DFT results

BiSnCs (space group P6₃mc) was studied in DFT-r2SCAN, where its volume equals 44.0 Å³ per atom. Within DFT-r2SCAN, RhPdPtSn (space group F-43m) is found to have an electrons per atom (filled shells, Rh 4d) of 8.5, a band centre from the Fermi level (filled shells, Rh 4d) of -2.18 eV, an electrons per atom (filled shells, Pd 4d) of 9.3, a band centre from the Fermi level (filled shells, Pd 4d) of -2.56 eV, an electrons per atom (filled shells, Pt 5d) of 9.1 and a band centre from the Fermi level (filled shells, Pt 5d) of -3.44 eV. Within r2SCAN + SOC, ScSeS (space group P1̄) is found to have a undoped Seebeck coefficient (best conducting, 900 K) of -88 μV/K, a undoped Seebeck coefficient (second, 900 K) of 723 μV/K and a undoped Seebeck coefficient (third, 900 K) of 128 μV/K. NiFe₂B₂ (space group P2/m) was studied in DFT-r2SCAN, where its computed band gap equals 0.00 eV.